First-principles data

According to r2SCAN, AuSbS [P2_13] has a cell volume V (12 atoms) of 276.2 Å³.

According to r²SCAN+D4, In3NSb2 [Immm] has a unit-cell volume (Z = 2) of 278.6 Å³.

At the SevenNet-l3i5 (machine-learned potential) level, Ni7Ge2Si2 [P3m1] shows a unit cell volume (Z = 1) of 132.3 Å³ and a volume per atom of 12.02 Å³.

At the r²SCAN+rVV10 level, Tl4Ge3Te5 [P1] shows a unit cell volume (Z = 1) of 396.5 Å³ and a volume per atom of 33.04 Å³.